Simulation summary

[HSE06 hybrid DFT] C4H12N18O4Zn in #14: calculated least direct gap = 4.84 eV, calculated band gap with spin-orbit coupling = 4.84 eV
[PBEsol on HSE06 bands] Si, conduction-band electrons (remark: The power factor isn't converged with the carriers' mesh of wavevectors): density of states mass of all valleys at 300 K = 1.1 m_e, effective density of states at 300 K = 2.8 ×10¹⁹ per cm³, modelled Seebeck coefficient at 1e18 per cm3 at 300 K = -420 μV/K, modelled highest power factor at 300 K = 140 μW/(cm K²), electronic permittivity = 11.6, static permittivity = 11.6
[r2SCAN+rVV10] C28H24N2O4S2 in #2: electrons per atom (filled shells, C 2p) = 2.9, band centre from the valence band top (filled shells, C 2p) = -4.89 eV, electrons per atom (filled shells, H 1s) = 0.7, band centre from the valence band top (filled shells, H 1s) = -5.94 eV, electrons per atom (filled shells, O 2p) = 4.8, band centre from the valence band top (filled shells, O 2p) = -4.01 eV
[r2SCAN meta-GGA] La3Cu2Ag4 in #12: nearest neighbours (Cu–Ag) = 2.62 Å, nearest neighbours (La–Ag) = 3.21 Å, nearest neighbours (La–Cu) = 3.22 Å